Calculated properties

formula	theory	remark	Cahill–Pohl κ_min at 300 K [W/mK]	Cahill–Pohl κ_min in the high-temperature limit [W/mK]	P-wave velocity VP [km s⁻¹]	transverse elastic wave velocity [km s⁻¹]
amorphous (Al2O3)0.425(SiO2)0.333(Y2O3)0.125(La2O3)0.117	r2SCAN+rVV10	a learned potential made the glass	1.1	1.3	6.11	3.23
amorphous Zn45In34Sn21 oxide	r2SCAN+rVV10	a learned potential made the glass	0.91	1.0	5.05	2.44
amorphous As20Te60S13Se7	r2SCAN+rVV10	a learned potential made the glass; its conductivities tend to be high	0.24	0.25	2.20	1.16
amorphous Ta74Al16Zr10 oxide	r2SCAN+rVV10	a learned potential made the glass	0.78	0.84	4.10	2.30
amorphous (Al2O3)0.235(ZrO2)0.432(SiO2)0.333	r2SCAN+rVV10	a learned potential made the glass	1.1	1.3	6.05	3.31
amorphous Ge10Te77Se13 (at.%)	r2SCAN+rVV10	a learned potential made the glass; its conductivities tend to be high	0.22	0.23	2.12	1.14
amorphous Si0.69Y0.31O0.738N0.738	r2SCAN+rVV10	a learned potential made the glass	1.2	1.5	6.87	3.80
amorphous Al79Ba21 oxide	r2SCAN+rVV10	a learned potential made the glass	0.99	1.1	5.65	3.06
amorphous C70Si23H7 (ρ = 2.629 g/cm³)	r2SCAN+rVV10	a learned potential made the glass	1.7	2.8	10.5	6.00
amorphous Ge10Si5S85 (at.%)	r2SCAN+rVV10	a learned potential made the glass; its conductivities tend to be high	0.32	0.33	2.55	1.40
amorphous Si46Te54 (at.%)	r2SCAN+rVV10	a learned potential made the glass; its conductivities tend to be high	0.32	0.33	2.80	1.58
amorphous C95H5 (ρ = 3.084 g/cm³)	r2SCAN+rVV10	a learned potential made the glass; the glass is under strong stress	1.9	5.9	15.7	9.93
amorphous (La2O3)0.235(TiO2)0.407(ZrO2)0.358	r2SCAN+rVV10	a learned potential made the glass	0.91	1.0	5.28	2.66
amorphous C66Si34 at 2.610 g/cm³	r2SCAN+rVV10	a learned potential made the glass	1.6	2.5	10.4	6.13
amorphous Ge49Sb7Te22Se22 (at.%)	r2SCAN+rVV10	a learned potential made the glass; its conductivities tend to be high	0.35	0.36	2.82	1.57
amorphous (La2O3)0.5(Al2O3)0.387(ZrO2)0.113	r2SCAN+rVV10	a learned potential made the glass	0.88	0.98	5.20	2.64
amorphous C61B25H14 (ρ = 2.478 g/cm³)	r2SCAN+rVV10	a learned potential made the glass	1.9	4.3	12.9	7.54
amorphous Si82H18 (ρ = 2.341 g/cm³)	r2SCAN+rVV10	a learned potential made the glass	1.1	1.3	7.40	4.12
amorphous (ZnO)0.503(GeO2)0.299(In2O3)0.102(Al2O3)0.096	r2SCAN+rVV10	a learned potential made the glass	0.96	1.1	5.16	2.62
amorphous Ge25S75 (at.%)	r2SCAN+rVV10	a learned potential made the glass; its conductivities tend to be high	0.31	0.31	2.46	1.40
amorphous (SiO2)0.629(La2O3)0.143(TiO2)0.229	r2SCAN+rVV10	a learned potential made the glass	0.91	1.0	4.97	2.77
amorphous Si53Al47 oxynitride with 39% N	r2SCAN+rVV10	a learned potential made the glass	1.5	2.0	8.45	4.80
amorphous Hf0.73Ba0.27O0.709N0.681	r2SCAN+rVV10	a learned potential made the glass	0.69	0.74	4.10	2.15
amorphous (ZnO)0.727(GeO2)0.203(In2O3)0.07	r2SCAN+rVV10	a learned potential made the glass	0.92	1.0	4.93	2.47
amorphous Si76N24 (at.%, ρ = 2.463 g/cm³)	r2SCAN+rVV10	a learned potential made the glass	1.2	1.5	8.33	4.87
amorphous Hf78Ba22 oxide	r2SCAN+rVV10	a learned potential made the glass	0.73	0.79	4.10	2.14
amorphous Ge12Si30Te58 (at.%)	r2SCAN+rVV10	a learned potential made the glass; its conductivities tend to be high	0.28	0.28	2.50	1.38
amorphous Al61Ti39 oxide	r2SCAN+rVV10	a learned potential made the glass	1.4	1.8	7.56	4.08
amorphous (SiO2)0.649(Y2O3)0.243(Al2O3)0.108	r2SCAN+rVV10	a learned potential made the glass	1.1	1.3	6.13	3.32
amorphous Nb40Hf30La20Ti10 oxide	r2SCAN+rVV10	a learned potential made the glass	0.85	0.94	4.76	2.41
amorphous (In2O3)0.333(ZnO)0.667	r2SCAN+rVV10	a learned potential made the glass	0.90	1.0	5.02	2.44
amorphous (Al2O3)0.385(SiO2)0.462(Y2O3)0.154	r2SCAN+rVV10	a learned potential made the glass	1.1	1.4	6.28	3.46